Computed values

| Compound | Space group | Method | Remark | Result |
|---|---|---|---|---|
| Ta4GaC4 | I4/m | PBEsol | - | net moment 0.00 μB/formula unit |
| AlTe2I | I212121 | r2SCAN | - | magnetic moment per formula unit 0.00 μB |
| Hf12Ga4Sn5B12 | P321 | r2SCAN | - | total magnetic moment per formula unit 0.00 μB |
| SmZn2Al2 | I4/mmm | r2SCAN | not the ground state | net magnetic moment 5.76 μB/formula unit |
| Cs2Rb3Na2Ag8V5O20 | I222 | r2SCAN+rVV10 | - | total magnetic moment per formula unit 0.00 μB |
| PbCo(SeO3)2 | P21 | r2SCAN+U | - | total spin moment 0.00 μB/formula unit |
| CrPt | P4/mmm | r2SCAN | - | net moment per formula unit 0.00 μB |
| Ni6FeSb | Cmmm | PBEsol+SOC | another spin order may be lower | net moment per formula unit 4.07 μB |
| Lu2AsTe | R-3m | r2SCAN+rVV10 | - | total spin moment per formula unit 0.00 μB |
| CsCuZnAl4Ge4S12 | I-4 | r2SCAN+rVV10 | - | magnetic moment per formula unit 0.00 μB |
| Ag2ZnSnS4 | I-42m | r2SCAN+rVV10 | - | magnetic moment 0.00 μB per formula unit |
| Cu3GaCr8Se16 | R3m | r2SCAN | - | magnetic moment 22.38 μB per formula unit |
| Ta2MoVS8 | Pmm2 | HSE06+D3(BJ) | another spin order may be lower | net moment 2.00 μB/formula unit |
| LiSrSb | F-43m | r2SCAN | - | net magnetic moment 0.00 μB per formula unit |
| LaIr2Ga2 | I4/mmm | PBE | - | total magnetic moment 0.00 μB/formula unit |
| BaMg2V2O8 | R-3 | PBE+U | - | total spin moment per formula unit 0.00 μB |